Simulation summary

tetragonal RhAl [No. 131] was studied in AM05, where its unit cell volume (Z = 4) equals 111.3 Å³.

orthorhombic K2NaLiZn2Se4 [No. 21] was studied in hybrid DFT (HSE06), where its unit-cell volume equals 500.0 Å³, its number of formula units Z equals 2 and its volume per atom equals 25.00 Å³.

trigonal InGa7Te2Se6 [No. 156] was studied in HSE06+D3, where its cell volume equals 434.5 Å³, its number of formula units Z equals 1 and its volume per atom equals 27.15 Å³.

Within MACE-MPA-0+D3(BJ) (machine-learned potential), trigonal BeCd2S3 [No. 164] is found to have a unit-cell volume (Z = 1) of 103.4 Å³.

Within HSE06+D3(BJ), trigonal Zr3S5Te [No. 156] is found to have a conventional cell volume (Z = 1) of 201.9 Å³ and a volume per atom of 22.44 Å³.

Within r2SCAN+rVV10, orthorhombic RbInGeTe3 [No. 63] is found to have a volume of the conventional unit cell (Z = 4) of 822.2 Å³.

Within DFT (r2SCAN), orthorhombic IrAlO4 [No. 65] is found to have a unit-cell volume (12 atoms) of 118.7 Å³.

Within DFT (PBEsol), HfSnO4 [Pmma] is found to have a volume of the conventional unit cell of 244.0 Å³ and a number of atoms in the cell of 12.

CsCl-type HfRu was studied in revTPSS, where its unit-cell volume (Z = 1) equals 33.09 Å³ and its volume per atom equals 16.54 Å³.

Within SevenNet-0+D3(BJ) (machine-learned potential), monoclinic BiSbSTe2 [No. 8] is found to have a unit cell volume of 595.6 Å³ and a number of formula units Z of 4.

rhombohedral Ga4Al3As3Sb4 [No. 160] was studied in DFT (PBEsol), where its unit cell volume (hexagonal axes, Z = 3) equals 1105 Å³.

monoclinic Ge3Si3N8 [No. 6] was studied in MACE-MPA-0 (machine-learned potential), where its unit cell volume equals 162.3 Å³ and its number of formula units Z equals 1.

MgAg2HfSe4 [I-4] was studied in DFT (PBEsol), where its conventional cell volume (Z = 2) equals 422.4 Å³.

monoclinic Zr2CuGa3 [No. 8] was studied in r2SCAN+rVV10, where its cell volume equals 199.8 Å³, its number of atoms in the cell equals 12 and its volume per atom equals 16.65 Å³.

CdTe was studied in DFT (r2SCAN), where its conventional cell volume (Z = 4) equals 280.1 Å³ and its volume per atom equals 35.01 Å³.

Within r2SCAN+rVV10, Zn3MnS4 [I-42m] is found to have a volume of the unit cell (Z = 2) of 318.1 Å³.

B2 AgZn was studied in optB88-vdW, where its volume of the unit cell (2 atoms) equals 32.77 Å³.

Within DFT-LDA, tetragonal NbAs [No. 109] is found to have a unit-cell volume (8 atoms) of 134.4 Å³.

Within SevenNet-0 (machine-learned potential), cubic Al4AsN3 [No. 215] is found to have a unit cell volume of 108.1 Å³ and a number of formula units Z of 1.

Within DFT (r2SCAN), Ti2TaSiGe5 [C2] is found to have a volume of the conventional unit cell of 279.6 Å³, a number of atoms in the cell of 18 and a volume per atom of 15.53 Å³.

triclinic CuS2C2O6Cl6 [No. 2] was studied in rev-vdW-DF2, where its unit-cell volume equals 279.3 Å³ and its number of atoms in the cell equals 17.

Within PET-MAD-S 1.6+D3(BJ) (machine-learned potential), tetragonal K2Na2PoS [No. 129] is found to have a conventional cell volume (Z = 2) of 360.1 Å³ and a volume per atom of 30.01 Å³.

Within DFT (r2SCAN), YPdAgGe2 [I-4m2] is found to have a conventional cell volume of 187.8 Å³, a number of atoms in the cell of 10 and a volume per atom of 18.78 Å³.

cubic Ne [No. 225] was studied in rVV10 (remark: doubtful: two programs disagree under rVV10), where its cell volume (4 atoms) equals 74.04 Å³ and its volume per atom equals 18.51 Å³.

Within DFT (r2SCAN), Pb(CO3)2 [R-3] is found to have a cell volume V (hexagonal axes, Z = 3) of 340.2 Å³.

CdCuSb [F-43m] was studied in PET-OMat-S (machine-learned potential), where its volume of the conventional unit cell (12 atoms) equals 258.5 Å³.

Within rigid-ion Morse (force field), SnSiGe2O8 [P2/m] is found to have a conventional cell volume of 116.8 Å³, a number of atoms in the cell of 12 and a volume per atom of 9.730 Å³.

Within SG4, tetragonal Mg2SiGeSb4 [No. 82] is found to have a unit-cell volume (16 atoms) of 485.2 Å³ and a volume per atom of 30.33 Å³.

Within PET-MAD-S 1.6 (machine-learned potential), TiCuGe [P-62m] is found to have a unit-cell volume (Z = 3) of 129.4 Å³.

In2AlBO6 [R32] was studied in DFT (PBE), where its cell volume V (hexagonal axes) equals 352.3 Å³ and its number of atoms in the cell equals 30.

Hf4CuGeN2 [P-6m2] was studied in DFT (PBEsol), where its unit cell volume equals 117.9 Å³ and its number of atoms in the cell equals 8.

Within r2SCAN+rVV10, rhombohedral YInS3 [No. 160] is found to have a volume of the conventional unit cell (hexagonal axes) of 380.1 Å³, a number of formula units Z of 3 and a volume per atom of 25.34 Å³.